Computed values

Calculations on NiFe9 (P-6m2) with EAM (force field) yield a conventional cell volume (10 atoms) of 117.9 Å³ and a volume per atom of 11.79 Å³. With PBE+D3, we obtain for lithium hydroxide (#129) a unit cell volume of 50.61 Å³ and a number of formula units Z of 2. With MACE-MPA-0 (machine-learned potential), we obtain for Tl4PtNiH4 (thallium platinum nickel hydride) (#123) a volume of the unit cell (10 atoms) of 177.8 Å³ and a volume per atom of 17.78 Å³. With r²SCAN, we obtain for CaAuGa (Pnma) a unit cell volume (Z = 4) of 254.4 Å³. Calculations on TiW6 (Fmmm) with EAM (force field) yield a conventional cell volume of 450.5 Å³, a number of formula units Z of 4 and a volume per atom of 16.09 Å³. Calculations on InSiTe3 (#162) with vdW-DF-cx yield a cell volume (10 atoms) of 303.9 Å³. With SCAN, we obtain for 2H-silicon a unit-cell volume (4 atoms) of 79.96 Å³. Calculations on intermetallic Y2Ni2GaAl (#6) with r²SCAN yield a cell volume V of 321.1 Å³ and a number of formula units Z of 3. With PBEsol, we obtain for magnesium metagermanate (#155) a volume of the unit cell (hexagonal axes, 30 atoms) of 290.7 Å³. Calculations on fluorite-type tin dioxide with LDA yield a unit cell volume (12 atoms) of 131.7 Å³. Calculations on SnGe (tin germanide) (#53) with PET-OMat-S (machine-learned potential) yield a unit cell volume of 239.4 Å³ and a number of formula units Z of 4. With PET-OMat-S (machine-learned potential), we obtain for CsPdO6Br (#149) a unit cell volume (Z = 1) of 153.6 Å³. Calculations on Ba2TaS2Se2 (#139) with r2SCAN+rVV10 yield a volume of the unit cell of 376.5 Å³, a number of atoms in the cell of 14 and a volume per atom of 26.90 Å³. Calculations on ordered SnCdSe0.5Te1.5 (#156) with r2SCAN+rVV10 (remark: doubtful: this method may have relaxed the cell to another structure than the given one) yield a unit-cell volume (8 atoms) of 293.4 Å³ and a volume per atom of 36.67 Å³. With LAK, we obtain for FeCo2NiB2 (Cm) (remark: doubtful) a cell volume of 110.6 Å³, a number of formula units Z of 2 and a volume per atom of 9.218 Å³. With PBEsol, we obtain for BaAg2GeSSe3 (P1) a volume of the conventional unit cell of 201.9 Å³, a number of formula units Z of 1 and a volume per atom of 25.24 Å³.